Compound & Space group & Method & Remark & Result \\
\hline
polarite (BiPbPd$_{2}$) & - & r²SCAN & - & unit cell volume (Z = 8) 677.1 Å³ \\
MnNi4 & I4/m & LDA & doubtful & unit cell volume 100.3 Å³; number of formula units Z 2 \\
garnet-type Al$_{2}$Co$_{3}$Si$_{3}$O$_{12}$ & - & revPBE+D3 & D3 may have made this false & unit cell volume 1510 Å³; number of formula units Z 8 \\
Zn$_{2}$CdMgTe$_{4}$ & Cm & PBEsol & - & cell volume 492.9 Å³; number of formula units Z 2; volume per atom 30.81 Å³ \\
VTaNb$_{2}$Si$_{4}$Sb$_{4}$ & I4mm & PBEsol & - & unit-cell volume 419.6 Å³; number of atoms in the cell 24 \\
CdPt$_{2}$Cr & P4/mmm & r²SCAN & - & cell volume V 62.73 Å³; number of formula units Z 1 \\
Na5Mn6Pd12O36 & P2/m & r2SCAN+U & - & unit cell volume (Z = 1) 797.1 Å³ \\
C$_{7}$H$_{8}$N$_{2}$O$_{2}$ & Cc & HSE06+D3 & - & unit-cell volume (Z = 4) 693.4 Å³ \\